Simulation summary

Calculations on VCdBr4 in C2/m with PBEsol+SOC (remark: other calculations of this phase find no net moment) yield a total magnetic moment of 3.0 μB/formula unit.

Calculations on La2SeF4 in R-3m with HSE06+D3 yield a total magnetic moment of 0.00 μB/formula unit.

Calculations on Co2RhSb3 in P63/mmc with r2SCAN+rVV10 (remark: the magnetic order is undecided) yield a net magnetic moment of 0.00 μB per formula unit.

Calculations on W5Si3-type pentavanadium trisilicide with r2SCAN0 yield a magnetic moment of 0.00 μB per formula unit.

Calculations on TiMo3Co8 in P-4m2 with PBEsol (remark: another spin order may be lower) yield a net magnetic moment per f.u. of 3.98 μ_B.

With PBE, we obtain for orthorhombic holmium ferrite (remark: in its own antiferromagnetic order; 4f moments left out) a total spin moment of 0.00 μB per formula unit.

Calculations on Li2FeF4 in P2_1/c with r2SCAN+U yield a magnetic moment of 0.00 μB/formula unit.

With r2SCAN+U, we obtain for CsKMn3Al2O9 in Cmcm (remark: the magnetic order is undecided) a total spin moment of 0.00 μB/formula unit.

Calculations on ScMn6Ga6 in Imm2 with r²SCAN yield a total spin moment of 0.00 μB per formula unit.

With r2SCAN+U+rVV10, we obtain for CsNaMnCl4 in P2_1/m a magnetic moment per formula unit of 0.00 μB.

Calculations on LaBi3Te6 in R3m with r2SCAN+rVV10 yield a net magnetic moment per f.u. of 0.00 μ_B.

With PBE, we obtain for GdFe4Ga2Al6 in Immm a total spin moment per formula unit of 1.33 μB.

With LDA, we obtain for Rb3CrH6 in Fm-3m (remark: other calculations of this phase find no net moment) a net magnetic moment of 3.0 μB/formula unit.

With PBE, we obtain for Cr3MnNi2B4 in Cmcm (remark: another spin order may be lower) a net moment of 1.03 μB/formula unit.

With r²SCAN, we obtain for CaZn9Al2 in I4_1/amd a magnetic moment of 0.00 μB per formula unit.

With r²SCAN, we obtain for Y4IrTe in Pnma a total magnetic moment per formula unit of 0.43 μB.

With r²SCAN, we obtain for Re7Os in Fm-3m a total magnetic moment per formula unit of 0.00 μB.

With r²SCAN, we obtain for Rb2Pd3F12 in P-4 a net magnetic moment of 0.00 μB per formula unit.

Calculations on In4SbP3 in P-4m2 with r²SCAN yield a total magnetic moment of 0.00 μB per formula unit.

With LDA, we obtain for Fe5Co3Pd2 in P4/mmm (remark: another spin order may be lower) a total spin moment of 19.25 μB/formula unit.

With r2SCAN+rVV10, we obtain for Mg2CdN2 in R-3m a total spin moment of 0.00 μB per formula unit.

With r2SCAN+rVV10, we obtain for ZrGeSb in P4/nmm a total spin moment of 0.00 μB per formula unit.

With HSE06, we obtain for Ho12Si5S28 in P1 (remark: 4f moments left out) a magnetic moment of 0.00 μB/formula unit.

Calculations on Ca2ZnO3 in C2/c with HSEsol yield a total spin moment of 0.00 μB/formula unit.

With PBEsol, we obtain for CsCl-type MnRh (remark: other calculations of this phase find no net moment) a magnetic moment of 4.04 μB per formula unit.

With r2SCANh, we obtain for strontium metaniobate in P2_1/c a total spin moment per formula unit of 0.00 μB.

With r2SCAN+U, we obtain for Cr3(PO4)2 in P21/c a net magnetic moment per f.u. of 0.00 μ_B.

Calculations on MnCo3Ir12 in P4/mmm with r²SCAN yield a magnetic moment of 0.10 μB per formula unit.

With r²SCAN, we obtain for diboron trioxide in P2_1/m a net magnetic moment of 0.00 μB per formula unit.

Calculations on diiron silicide in P-3m1 with PBEsol+SOC (remark: other calculations of this phase find no net moment) yield a magnetic moment of 2.00 μB/formula unit.

Calculations on Ag5CoAl4 in P4/mmm with PBEsol (remark: another spin order may be lower) yield a net moment of 1.31 μB/formula unit.

With r²SCAN, we obtain for Li3CrN3 in C222_1 a net moment per formula unit of 0.00 μB.